Calculated properties

When MgTi3Fe8 (R3m) is calculated with MACE-MPA-0 (machine-learned potential), the lowest optical phonon at the zone centre (negative if imaginary) is 116.0 cm⁻¹.
We ran DFT-r2SCAN on a neutral Se-on-Hg antisite (next to 4 Te) in Hg2SeTe (R3m) (32-atom cell, from the pure elements) and found that its formation energy is 1.34 eV.
We ran r2SCAN+rVV10 on SnGeO3 (P21/c) and found that its exfoliation energy is 11.5 meV/Å², its exfoliation energy is 30 meV/atom, its exfoliation energy from a better stacking is 14.8 meV/Å² and its layer ionisation energy is 6.15 eV.
We ran r2SCAN+U on ScTiOsO6 (P42nm) and found that its net magnetic moment is 0.00 μB/atom.
When Ba_Sr in a-Sr0.2Ti0.2O0.6 (⟨…⟩ over sites) is calculated with DFT-r2SCAN (remark: the same calculation in HSE06 failed its lab check; a learned potential made the glass), the transition level above valence band (+1/0) is 0.10 eV and the transition level above valence band (0/-1) is 3.40 eV.
When V_O in Ba2LaTaO6 (C2/m) (crystallographic position 8j, x/a = 0.04, y/b = 0.27, z/c = 0.31) is calculated with r2SCAN with HSE06 band edges (remark: further charges may be stable), the zero phonon line (hole capture at charge +1) is 3.69 eV, the relaxation energy (hole capture at charge +1) is 0.98 eV, the mean phonon energy (hole capture at charge +1) is 48 meV, the lower bound on the Huang Rhys factor (hole capture at charge +1) is 20.5, the classical barrier to nonradiative capture (hole capture at charge +1) is 1.87 eV and the emission peak if radiative (hole capture at charge +1) is 2.71 eV.
When MoCr2Si6 (C222) is calculated with r2SCAN + spin-orbit coupling (remark: The undoped crystal's own electrons and holes change the coefficient by 10 μV/K or more up to 10¹⁹ per cm³ at 600 K and up to 10²⁰ at 900 K, and the second set's often at heavier doping and lower temperature too. Those values hang on the gap, and on giving electrons and holes the same relaxation time. HSE06 gives these bands a gap of 1.10 eV), the undoped Seebeck coefficient (a, 300 K) is -182 μV/K, the undoped Seebeck coefficient (a, 600 K) is -121 μV/K, the undoped Seebeck coefficient (a, 900 K) is -92 μV/K, the undoped Seebeck coefficient (b, 300 K) is -185 μV/K, the undoped Seebeck coefficient (b, 600 K) is -80 μV/K and the undoped Seebeck coefficient (b, 900 K) is -27 μV/K.
We ran rev-vdW-DF2 on Y2Au (Pnma) and found that its formation energy is -0.69 eV/atom.
We ran DFT-r2SCAN on Ba2PuTaO6 (C2/m) and found that its sizes of spin moments (with spin-orbit coupling, Pu) is 4.14 μB.
We ran DFT-r2SCAN on the (0001) surface of Ta4Mo (R-3m) (9.4 Å thick layer) and found that its mean distance to the nearest neighbour is 2.688 Å, its distance between the film's outermost nuclei is 8.008 Å and its shortest distance between two atoms is 2.597 Å.
When C18H32N4O4 (P-1) is calculated with r2SCAN+rVV10, the bulk modulus is 11 GPa.
We ran DFT-r2SCAN on Gd2Cr2C3 (C2/m) and found that its resistivity times mean free path along worst axis is 51.5 ×10⁻¹⁶ Ω m².
We ran r2SCAN+rVV10 shifted to the HSE06 gap on C20H42S2 (P-1) and found that its onset of direct absorption at 1 per μm is 5.90 eV, its computed onset above band gap is 0.25 eV, its onset of direct absorption at 10 per μm is 7.41 eV, its direct absorption at 589 nm is 0.00 per μm and its efficiency of an ideal solar cell 0.5 μm thick by direct absorption is 0.0 %.
When p-type transport in CdCl2 (R-3m) is calculated with r2SCAN + spin-orbit coupling, the highest power factor over relaxation time (300 K) is 59 ×10¹⁰ W/(m K² s), the highest power factor over relaxation time (600 K) is 90 ×10¹⁰ W/(m K² s) and the highest power factor over relaxation time (900 K) is 98 ×10¹⁰ W/(m K² s).
When Cr2Ru5Ir (Amm2) is calculated with DFT-r2SCAN, the computed band gap with spin-orbit coupling is 0.00 eV.
When the (010) surface of NiGeSb (P21/c) (spin polarization neglected) is calculated with RPBE, the work function is 4.36 eV.